Computed values

PET-OMAD-S (machine-learned potential) gives Ga2AlP2Sb (Cm, monoclinic) (remark: without LO-TO splitting) a highest-frequency Γ mode without LO–TO splitting of 420 1/cm.

DFT (PBEsol) gives RbKZn2P2 (P-3m1, trigonal) (remark: without LO-TO splitting) a highest-frequency Γ mode without LO–TO splitting of 322 1/cm.

r²SCAN+rVV10 predicts that SrCa2SnTe4 (P2/m, monoclinic) (remark: without LO-TO splitting) has a highest-frequency Γ mode without LO–TO splitting of 197 1/cm.

r²SCAN+U gives Ca2BiMnO6 (Cmc21) (remark: without LO-TO splitting) a highest-frequency Γ mode without LO–TO splitting of 808 1/cm.

PET-OMAD-S (machine-learned potential) gives Ca3Cu2Be2P4 (P-3m1, trigonal) (remark: without LO-TO splitting) a highest-frequency Γ mode without LO–TO splitting of 536 1/cm.

DFT (LDA) gives AuGaTe2 (I-42d) (remark: without LO-TO splitting) a highest-frequency Γ mode without LO–TO splitting of 210 1/cm.

MACE-MPA-0 (machine-learned potential) predicts that CeCuOTe (P4/nmm) (remark: without LO-TO splitting) has a highest-frequency Γ mode without LO–TO splitting of 334 1/cm.

GAM predicts that K2Na2MgZn3P4 (Fmm2) (remark: without LO-TO splitting) has a highest-frequency Γ mode without LO–TO splitting of 326 1/cm.

PET-OMat-S+D3(BJ) (machine-learned potential) predicts that Cd5S2Se2Te (R3m) (remark: without LO-TO splitting) has a highest-frequency Γ mode without LO–TO splitting of 281 1/cm.

DFT (r2SCAN) gives SrMgIn4Pd2 (Immm, orthorhombic) (remark: without LO-TO splitting) a highest-frequency Γ mode without LO–TO splitting of 332 1/cm.

PET-OMat-S (machine-learned potential) gives Al3Ga3Sb4As2 (P3m1, trigonal) (remark: without LO-TO splitting) a highest-frequency Γ mode without LO–TO splitting of 343 1/cm.

rVV10 predicts that C6Al2Cl10N2S4 (P-1, triclinic) (remark: without LO-TO splitting) has a highest-frequency Γ mode without LO–TO splitting of 1488 1/cm.

DFT (r2SCAN) predicts that AgCuGaF6 (C2/c, monoclinic) (remark: without LO-TO splitting) has a highest-frequency Γ mode without LO–TO splitting of 541 1/cm.

DFT (PBEsol) predicts that In5GaS8 (I-4, tetragonal) (remark: without LO-TO splitting) has a highest-frequency Γ mode without LO–TO splitting of 316 1/cm.

PET-MAD-S 1.6 (machine-learned potential) gives AgCu5 (P4/mmm, tetragonal) (10 GPa) (remark: without LO-TO splitting) a highest-frequency Γ mode without LO–TO splitting of 276 1/cm.

rev-vdW-DF2 predicts that Ba2TlPCl2 (P-6m2, hexagonal) (uniaxial strain ∥ [1-100]: -0.75%) (remark: without LO-TO splitting) has a highest-frequency Γ mode without LO–TO splitting of 246 1/cm.

HSE06+D3 predicts that MgAt2 (P42/nmc) (remark: without LO-TO splitting) has a highest-frequency Γ mode without LO–TO splitting of 303 1/cm.

hybrid DFT (HSE06) gives Pt3Ag (Cmmm, orthorhombic) (remark: without LO-TO splitting) a highest-frequency Γ mode without LO–TO splitting of 211 1/cm.

hybrid DFT (HSE06) gives Tl3SO4F (P-43m, cubic) (at the lattice parameters of Cs3SO4F) (remark: without LO-TO splitting) a highest-frequency Γ mode without LO–TO splitting of 1036 1/cm.

DFT (r2SCAN) predicts that BeZn3O4 (I-42m, tetragonal) (7.5 GPa) (remark: without LO-TO splitting) has a highest-frequency Γ mode without LO–TO splitting of 727 1/cm.

r²SCAN+U gives TlMnZrF7 (Cmcm, orthorhombic) (remark: without LO-TO splitting) a highest-frequency Γ mode without LO–TO splitting of 584 1/cm.

DFT (r2SCAN) predicts that Ca4N2Se (Cmcm, orthorhombic) (remark: without LO-TO splitting) has a highest-frequency Γ mode without LO–TO splitting of 517 1/cm.

DFT (r2SCAN) predicts that Na2LiGaAs2 (Cmce, orthorhombic) (remark: without LO-TO splitting) has a highest-frequency Γ mode without LO–TO splitting of 393 1/cm.

r²SCAN+rVV10 gives SrCa2SnSe4 (P2/m, monoclinic) (remark: without LO-TO splitting) a highest-frequency Γ mode without LO–TO splitting of 221 1/cm.

DFT (r2SCAN) gives Bi2B8O15 (P-1, triclinic) (remark: without LO-TO splitting) a highest-frequency Γ mode without LO–TO splitting of 1554 1/cm.

DFT (LDA) predicts that KGaO2 (I-42d) (remark: without LO-TO splitting) has a highest-frequency Γ mode without LO–TO splitting of 752 1/cm.

DFT (r2SCAN) predicts that Ba2TbNbO6 (I4/m, tetragonal) (remark: without LO-TO splitting) has a highest-frequency Γ mode without LO–TO splitting of 797 1/cm.

DFT (PBEsol) gives Cu2MnSiSe4 (I-42m, tetragonal) (at the lattice parameters of Cu2CdSiSe4) (remark: without LO-TO splitting) a highest-frequency Γ mode without LO–TO splitting of 372 1/cm.

DFT (r2SCAN) gives Ba3In2MoO9 (Immm, orthorhombic) (remark: without LO-TO splitting) a highest-frequency Γ mode without LO–TO splitting of 800 1/cm.

rev-vdW-DF2 predicts that Ta3Ni (P4/mmm) (remark: without LO-TO splitting) has a highest-frequency Γ mode without LO–TO splitting of 195 1/cm.

DFT (PBEsol) predicts that BaAu2SnTe4 (I222) (remark: without LO-TO splitting) has a highest-frequency Γ mode without LO–TO splitting of 178 1/cm.

DFT (r2SCAN) gives SrWON2 (Pmc21, orthorhombic) (remark: has imaginary modes; without LO-TO splitting) a highest-frequency Γ mode without LO–TO splitting of 1026 1/cm.